Computed values

When the hexagonal Mg (10$\bar{1}$0)/hexagonal TiSe (10$\bar{1}$0) interface is calculated with r2SCAN+rVV10, the work per unit area to separate the interface into two free surfaces is 0.922 J/m^2, the shortest interatomic distance across the interface is 2.58 Å and the ΔΦ (Mg relative to TiSe) is -0.252 eV. When the cubic PbSe (110)/tetragonal Ba$_{3}$SiO$_{5}$ (112) interface is calculated with r2SCAN+rVV10, the work per unit area to separate the interface into two free surfaces is 0.55 J/m^2, the shortest interatomic distance across the interface is 2.26 Å and the interface dipole potential is 1.63 eV. When the cubic NbRuSb (100)/tetragonal LaOF (001) interface is calculated with r2SCAN+rVV10, the work per unit area to separate the interface into two free surfaces is 1.25 J/m^2, the shortest interatomic distance across the interface is 2.16 Å and the interface dipole potential is 0.213 eV. We ran r2SCAN+rVV10 on the B1 NaI (100)/tetragonal Ba$_{2}$OTe (001) interface and found that its work per unit area to separate the interface into two free surfaces is 0.235 J/m^2, its shortest interatomic distance across the interface is 3.19 Å and its interface dipole potential is 0.0188 eV. We ran r2SCAN+rVV10 on the cuprite Cu$_{2}$O (111)/orthorhombic SrZnO$_{2}$ (001) interface and found that its work per unit area to separate the interface into two free surfaces is 1.74 J/m^2, its shortest interatomic distance across the interface is 1.87 Å and its interface dipole potential is 1.22 eV. We ran r2SCAN+rVV10 on Fm-3m SrCl2(111) on R3m InGaZnO4(11-20) and found that its work per unit area to separate the interface into two free surfaces is 0.483 J/m^2, its shortest interatomic distance across the interface is 2.38 Å and its interface dipole potential is 0.525 eV. We ran r2SCAN+rVV10 on the cubic Li$_{3}$Sb (110)/B1 NaI (100) interface, fit 2 and found that its work per unit area to separate the interface into two free surfaces is 0.429 J/m^2, its shortest interatomic distance across the interface is 2.93 Å and its interface dipole potential is 1.28 eV. We ran r2SCAN+rVV10 on P42/mnm IrO2(101) on Fm-3m LaMg3(111), fit 2 and found that its work per unit area to separate the interface into two free surfaces is 4.72 J/m^2, its shortest interatomic distance across the interface is 1.90 Å and its ΔΦ (IrO$_{2}$ relative to LaMg$_{3}$) is 1.90 eV. We ran r2SCAN+rVV10 on the hexagonal MoN (10$\bar{1}$0)/orthorhombic CaAg (001) interface and found that its work per unit area to separate the interface into two free surfaces is 2.32 J/m^2, its shortest interatomic distance across the interface is 2.22 Å and its ΔΦ (MoN relative to CaAg) is 1.19 eV. We ran r2SCAN+rVV10 on the cubic MgSe (100)/tetragonal SnO$_{2}$ (100) interface and found that its work per unit area to separate the interface into two free surfaces is 0.597 J/m^2, its shortest interatomic distance across the interface is 2.00 Å and its interface dipole potential is -0.874 eV. When the monoclinic Y$_{2}$GeO$_{5}$ (20$\bar{1}$)/rhombohedral ZrCl$_{2}$ (0001) interface is calculated with r2SCAN+rVV10, the work per unit area to separate the interface into two free surfaces is 0.27 J/m^2, the shortest interatomic distance across the interface is 2.75 Å and the interface dipole potential is 0.26 eV. When P63/mmc WSe2(0001) on Pm-3m CsAu(110) is calculated with r2SCAN+rVV10, the work per unit area to separate the interface into two free surfaces is 0.38 J/m^2, the shortest interatomic distance across the interface is 3.46 Å and the interface dipole potential is 0.72 eV. When the cubic TiW (111) [bcc (111)]/hexagonal Zr (0001) interface is calculated with r2SCAN+rVV10, the work per unit area to separate the interface into two free surfaces is 4.18 J/m^2, the shortest interatomic distance across the interface is 2.68 Å and the ΔΦ (TiW relative to Zr) is -0.19 eV. We ran r2SCAN+rVV10 on the perovskite GdScO$_{3}$ (001)/rhombohedral Ba$_{3}$Nb$_{2}$O$_{8}$ (01$\bar{1}$2) interface and found that its work per unit area to separate the interface into two free surfaces is 1.48 J/m^2, its shortest interatomic distance across the interface is 2.28 Å and its interface dipole potential is 0.48 eV. When the cubic RbI (110)/C-type Lu$_{2}$O$_{3}$ (110) interface is calculated with r2SCAN+rVV10, the work per unit area to separate the interface into two free surfaces is 0.505 J/m^2, the shortest interatomic distance across the interface is 2.69 Å and the interface dipole potential is 0.0315 eV. When the orthorhombic GeSe (100)/orthorhombic SrN$_{6}$ (001) interface is calculated with r2SCAN+rVV10, the work per unit area to separate the interface into two free surfaces is 0.169 J/m^2, the shortest interatomic distance across the interface is 3.14 Å and the interface dipole potential is 0.158 eV. We ran r2SCAN+rVV10 on the rhombohedral RbTmS$_{2}$ (0001)/tetragonal AgInS$_{2}$ (101) interface and found that its work per unit area to separate the interface into two free surfaces is 0.27 J/m^2, its shortest interatomic distance across the interface is 3.27 Å and its interface dipole potential is -2.99 eV. When the C15 MgCu$_{2}$ (110)/rhombohedral Sr$_{2}$NI (0001) interface is calculated with r2SCAN+rVV10 (remark: this method failed a lab check: work of separation), the work per unit area to separate the interface into two free surfaces is 0.48 J/m^2. We ran r2SCAN+rVV10 on the trigonal CaZn$_{2}$As$_{2}$ (0001)/hexagonal InN (0001)A interface and found that its work per unit area to separate the interface into two free surfaces is 2.02 J/m^2 and its shortest interatomic distance across the interface is 2.02 Å. When Pbam Y4C5(010) on Fm-3m Li2Se(111) is calculated with r2SCAN+rVV10 (remark: this method failed a lab check: work of separation), the work per unit area to separate the interface into two free surfaces is 1.27 J/m^2. When the fcc Pt (110)/CsCl-type TlCl (110) interface, fit 2 is calculated with r2SCAN+rVV10 (remark: this method failed a lab check: work of separation), the work per unit area to separate the interface into two free surfaces is 1.47 J/m^2. When the α-W (100)/cubic BaO (100) interface, fit 2 is calculated with r2SCAN+rVV10 (remark: this method failed a lab check: work of separation), the work per unit area to separate the interface into two free surfaces is 1.50 J/m^2. We ran r2SCAN+rVV10 on the cubic PtAl (100)/orthorhombic NiSi (001) interface and found that its work per unit area to separate the interface into two free surfaces is 2.71 J/m^2, its shortest interatomic distance across the interface is 2.33 Å and its ΔΦ (PtAl relative to NiSi) is -0.07 eV. We ran r2SCAN+rVV10 on the hexagonal Re (0001)/orthorhombic PdS$_{2}$ (001) interface (remark: this method failed a lab check: work of separation) and found that its work per unit area to separate the interface into two free surfaces is 2.20 J/m^2.